Calculated properties

tetragonal ThMg2Sn2 [P4/mmm, tetragonal] was studied in DFT (r2SCAN), where its unit cell volume (Z = 1) equals 128.1 Å³.
orthorhombic ZrAg5Sn2 [Pmm2, orthorhombic] was studied in PET-OMAD-S (machine-learned potential) (remark: doubtful: it relaxed to a cell whose proportions differ from the given one's by over 8%), where its unit cell volume (Z = 1) equals 149.8 Å³.
Within DFT (r2SCAN), Mg2InBi [Pmmn] is found to have a volume of the conventional unit cell (Z = 2) of 200.8 Å³.
SbGa3S4Te2 [Cm] was studied in PET-MAD-S 1.6 (machine-learned potential), where its conventional cell volume (20 atoms) equals 556.0 Å³.
Within DFT (PBEsol), CsCl-type CuTi is found to have a cell volume V of 28.13 Å³ and a number of formula units Z of 1.
tetragonal InGa2N3 [I-4m2, tetragonal] was studied in MACE-MPA-0 (machine-learned potential), where its cell volume V equals 155.6 Å³, its number of atoms in the cell equals 12 and its volume per atom equals 12.97 Å³.
wurtz-stannite Ag2CdGeS4 was studied in DFT (r2SCAN), where its unit-cell volume equals 368.0 Å³, its number of formula units Z equals 2 and its volume per atom equals 23.00 Å³.
monoclinic Li5Fe3Ga2O10 [Pm, monoclinic] was studied in r²SCAN+U, where its cell volume equals 215.8 Å³ and its number of atoms in the cell equals 20.